DFT results

Sc4PdInAl2 (R-3m)
functional: r²SCAN
Sc–Pd nearest-neighbor distance: 2.82 angstrom
Sc–Al nearest-neighbor distance: 2.88 angstrom
Sc–In nearest-neighbor distance: 3.00 angstrom

MgNi3(P2O7)2 (P21/c)
functional: r²SCAN+U
P–O nearest-neighbor distance: 1.50 angstrom
Ni–O nearest-neighbor distance: 2.01 angstrom
Mg–O nearest-neighbor distance: 2.17 angstrom

Fe2VBr8 (C2/m)
functional: r²SCAN+U+rVV10
Fe–Br nearest-neighbor distance: 2.30 angstrom
V–Br nearest-neighbor distance: 2.61 angstrom

Cu2AsS3 (Cmc21)
functional: r²SCAN
As–S nearest-neighbor distance: 2.23 angstrom
Cu–S nearest-neighbor distance: 2.25 angstrom

RbSrFeBr5 (C2/c)
functional: r²SCAN+U+rVV10
Fe–Br nearest-neighbor distance: 2.46 angstrom
Sr–Br nearest-neighbor distance: 2.91 angstrom
Rb–Br nearest-neighbor distance: 3.29 angstrom

Dy2Pd2Pb (P4/mbm)
functional: r²SCAN
distance between nearest palladium atoms: 2.77 angstrom
Dy–Pd nearest-neighbor distance: 2.88 angstrom
Pd–Pb nearest-neighbor distance: 3.09 angstrom

Ca2ZrNbN4 (P2/m)
functional: r²SCAN
Nb–N nearest-neighbor distance: 2.17 angstrom
Zr–N nearest-neighbor distance: 2.24 angstrom
Ca–N nearest-neighbor distance: 2.43 angstrom

CaAg2GeSe4 (I222)
functional: r²SCAN+rVV10
Ge–Se nearest-neighbor distance: 2.36 angstrom
Ag–Se nearest-neighbor distance: 2.59 angstrom
Ca–Se nearest-neighbor distance: 3.02 angstrom